DFT results

ZrCs<sub>2</sub>Te<sub>3</sub> [Cmcm] by r2SCAN+rVV10 → C11 21.1 GPa, C12 12.1 GPa, C13 7.9 GPa, C22 37.4 GPa, C23 11.8 GPa, C33 40.8 GPa